{"compound": "BaCaCuAl", "space_group": "R3m", "method": "r2SCAN+rVV10", "highest NQR line (Al) [MHz]": 1.50}